DFT results

r2SCAN predicts that tetragonal Nb₄CoGe (niobium cobalt germanide) in No. 124 has a second-order elastic constant C11 of 324 GPa, a second-order elastic constant C12 of 129 GPa, a second-order elastic constant C13 of 124 GPa, a second-order elastic constant C33 of 338 GPa, a second-order elastic constant C44 of 111 GPa and a second-order elastic constant C66 of 110 GPa.
r2SCAN predicts that tetragonal Y₄MgSe₅ (yttrium magnesium selenide) in No. 87 has a second-order elastic constant C16 of 22.8 GPa.
r2SCAN gives monoclinic NaAgV₂O₄F₄ in No. 13 a second-order elastic constant C44 of 33.8 GPa, a second-order elastic constant C55 of 29.3 GPa, a second-order elastic constant C66 of 16.3 GPa, a second-order elastic constant C15 of -3.7 GPa, a second-order elastic constant C25 of 7.1 GPa and a second-order elastic constant C35 of -10.6 GPa.
r2SCAN predicts that orthorhombic intermetallic NiPd₆Ga₂ in No. 69 has a second-order elastic constant C11 of 233 GPa, a second-order elastic constant C12 of 158 GPa, a second-order elastic constant C13 of 118 GPa, a second-order elastic constant C22 of 207 GPa, a second-order elastic constant C23 of 150 GPa and a second-order elastic constant C33 of 233 GPa.
r2SCAN+rVV10 predicts that monoclinic KLaGeS₄ in No. 4 has a second-order elastic constant C44 of 9.8 GPa, a second-order elastic constant C55 of 15.5 GPa, a second-order elastic constant C66 of 14.0 GPa, a second-order elastic constant C15 of -9.8 GPa, a second-order elastic constant C25 of 1.0 GPa and a second-order elastic constant C35 of 0.3 GPa.
r2SCAN predicts that monoclinic intermetallic Mg₄Ag₂Ga₅ in No. 10 has a second-order elastic constant C11 of 109 GPa, a second-order elastic constant C12 of 42.3 GPa, a second-order elastic constant C13 of 55.2 GPa, a second-order elastic constant C22 of 84.6 GPa, a second-order elastic constant C23 of 44.0 GPa and a second-order elastic constant C33 of 104 GPa.
r2SCAN gives YNiGaAl3 in Cmcm a second-order elastic constant C44 of 46.4 GPa, a second-order elastic constant C55 of 83.7 GPa and a second-order elastic constant C66 of 67.0 GPa.
r2SCAN gives tetragonal intermetallic Mg₄MoRh₅ in No. 123 a second-order elastic constant C11 of 213 GPa, a second-order elastic constant C12 of 97.4 GPa, a second-order elastic constant C13 of 127 GPa, a second-order elastic constant C33 of 189 GPa, a second-order elastic constant C44 of 97.3 GPa and a second-order elastic constant C66 of 88.4 GPa.
r2SCAN+U gives triclinic MgCo₂(PO₄)₂F₂ in No. 2 a second-order elastic constant C24 of 11.5 GPa, a second-order elastic constant C25 of -13.2 GPa, a second-order elastic constant C26 of -15.8 GPa, a second-order elastic constant C34 of 8.5 GPa, a second-order elastic constant C35 of -1.1 GPa and a second-order elastic constant C36 of -4.9 GPa.
r2SCAN predicts that tetragonal intermetallic LaYAuZn in No. 99 has a second-order elastic constant C11 of 101 GPa, a second-order elastic constant C12 of 51.1 GPa, a second-order elastic constant C13 of 52.3 GPa, a second-order elastic constant C33 of 96.5 GPa, a second-order elastic constant C44 of 27.3 GPa and a second-order elastic constant C66 of 40.6 GPa.
r2SCAN gives orthorhombic TiTa₂NbB₄ (titanium tantalum niobium boride) in No. 25 a second-order elastic constant C11 of 558 GPa, a second-order elastic constant C12 of 160 GPa, a second-order elastic constant C13 of 130 GPa, a second-order elastic constant C22 of 510 GPa, a second-order elastic constant C23 of 138 GPa and a second-order elastic constant C33 of 534 GPa.
r2SCAN predicts that monoclinic intermetallic Ba₈SrGa₂ in No. 12 has a second-order elastic constant C46 of -1.9 GPa.
r2SCAN gives α-CuMoO4 in P-1 a second-order elastic constant C24 of -10.6 GPa, a second-order elastic constant C25 of 0.2 GPa, a second-order elastic constant C26 of 3.5 GPa, a second-order elastic constant C34 of 2.4 GPa, a second-order elastic constant C35 of -0.5 GPa and a second-order elastic constant C36 of 0.0 GPa.
r2SCAN gives orthorhombic intermetallic YFeAl in No. 74 a second-order elastic constant C44 of 64.7 GPa, a second-order elastic constant C55 of 45.6 GPa and a second-order elastic constant C66 of 52.4 GPa.
r2SCAN gives monoclinic CaEu(CN₂)Br₂ in No. 8 a second-order elastic constant C44 of 18.8 GPa, a second-order elastic constant C55 of 32.4 GPa, a second-order elastic constant C66 of 14.4 GPa, a second-order elastic constant C15 of -11.1 GPa, a second-order elastic constant C25 of -2.8 GPa and a second-order elastic constant C35 of -0.6 GPa.
r2SCAN+rVV10 gives orthorhombic CsGdCdSe₃ (cesium gadolinium cadmium selenide) in No. 63 a second-order elastic constant C44 of 10.0 GPa, a second-order elastic constant C55 of 23.2 GPa and a second-order elastic constant C66 of 16.1 GPa.
r2SCAN predicts that LaMg4Pd in Pmma has a second-order elastic constant C44 of 25.5 GPa, a second-order elastic constant C55 of 29.9 GPa and a second-order elastic constant C66 of 41.4 GPa.
r2SCAN+rVV10 predicts that monoclinic K₂Ag₂SnSe₄ (potassium silver tin selenide) in No. 13 has a second-order elastic constant C44 of 17.2 GPa, a second-order elastic constant C55 of 11.3 GPa, a second-order elastic constant C66 of 14.0 GPa, a second-order elastic constant C15 of 6.3 GPa, a second-order elastic constant C25 of -2.8 GPa and a second-order elastic constant C35 of -2.1 GPa.
r2SCAN+rVV10 predicts that SrYAgSe3 in P21/m has a second-order elastic constant C11 of 63.3 GPa, a second-order elastic constant C12 of 30.1 GPa, a second-order elastic constant C13 of 37.6 GPa, a second-order elastic constant C22 of 107 GPa, a second-order elastic constant C23 of 33.6 GPa and a second-order elastic constant C33 of 86.3 GPa.
r2SCAN predicts that hexagonal beryllia (BeO) in No. 176 has a second-order elastic constant C11 of 302 GPa, a second-order elastic constant C12 of 112 GPa, a second-order elastic constant C13 of 106 GPa, a second-order elastic constant C33 of 384 GPa and a second-order elastic constant C44 of 109 GPa.
r2SCAN predicts that Fe6NiPt5 in Immm has a second-order elastic constant C11 of 269 GPa, a second-order elastic constant C12 of 173 GPa, a second-order elastic constant C13 of 187 GPa, a second-order elastic constant C22 of 310 GPa, a second-order elastic constant C23 of 170 GPa and a second-order elastic constant C33 of 271 GPa.
r2SCAN predicts that monoclinic SmNi₂B₂ (samarium nickel boride) in No. 15 has a second-order elastic constant C46 of -16.8 GPa.
r2SCAN+rVV10 predicts that triclinic C₂₀H₂₈Cd₃N₂O₂₀ in No. 2 has a second-order elastic constant C45 of -7.2 GPa, a second-order elastic constant C46 of 1.1 GPa and a second-order elastic constant C56 of 3.8 GPa.
r2SCAN+U predicts that GdTi2O5 in Pbam has a second-order elastic constant C44 of 80.9 GPa, a second-order elastic constant C55 of 79.2 GPa and a second-order elastic constant C66 of 70.9 GPa.